First-principles data

At the optB86b-vdW level, CaGa (Cmcm) shows a heat of formation of -0.5 eV per atom. According to HSE06, LiAg$_2$PbF$_8$ (P1) has a calculated band-gap energy of 1.3 eV. At the r2SCAN + SOC level, hole carriers in ordered In$_{1.5}$Ga$_{0.5}$O$_3$ (Ia$\bar{3}$) shows a (S²σ/τ)_max at T = 300 K of 17 ×10¹⁰ W/(m K² s), a (S²σ/τ)_max at T = 600 K of 20 ×10¹⁰ W/(m K² s) and a (S²σ/τ)_max at T = 900 K of 19 ×10¹⁰ W/(m K² s). According to MACE-MPA-0 (machine-learned potential), Nb3AsN (Pm-3m) has a volume of 15 Å³ per atom. At the r2SCAN+rVV10 level, Cs$_2$BeSiS$_4$ (Fddd) shows a principal component of the electric field gradient at the cesium site of 6.62 ×10²¹ V/m², a cesium electric field gradient (EFG) asymmetry parameter of 0.35, an absolute value of the nuclear quadrupole coupling constant of cesium of 0.549 MHz, a highest zero-field quadrupole resonance frequency of the Cs nuclei of 0.116 MHz, a principal component of the electric field gradient at the beryllium site of -0.014 ×10²¹ V/m² and a beryllium electric field gradient (EFG) asymmetry parameter of 0.27. According to r2SCAN + SOC, ordered AgGaTe$_{1.5}$S$_{0.5}$ (C2) (remark: The undoped crystal's own electrons and holes change the coefficient by 10 μV/K or more up to 10¹⁸ per cm³ at 900 K, and the second set's often at heavier doping and lower temperature too. Those values hang on the gap, and on giving electrons and holes the same relaxation time. r2SCAN usually makes a gap too narrow. HSE06 gives these bands a gap of 1.32 eV) has an intrinsic carrier density at 600 K of 2.6e+15 cm^-3 and an intrinsic carrier density at 900 K of 1e+17 cm^-3. According to GLLB-SC, MgCdSSe (P3m1) (-0.5% biaxial strain in the (0001) plane) has a calculated band-gap energy of 2.8 eV. At the r2SCAN+rVV10 with HSE06 band edges level, a Li interstitial defect (Li$_{i}$) in SrSeO$_3$ (P2$_1$/c) (in the growth that favours it most) (remark: further charges may be stable) shows a defect formation energy at the valence band maximum (q = +1) of -1.25 eV.